## V2GaO4 (space group I41/amd)
r2SCAN+U results
largest local moment: 1.83 μ_B
magnetisation μ_0M: 0.00 T
absolute value of the spin polarization at E_F: 0.00 %

## CrFe2Pd4 (space group C2/m)
r²SCAN results
remark: the magnetic order is undecided
largest local moment: 3.51 μ_B
magnetisation μ_0M: 0.44 T
absolute value of the spin polarization at E_F: 63 %
energy of the lowest non-ferromagnetic order relative to the ferromagnetic state: -180 meV per magnetic atom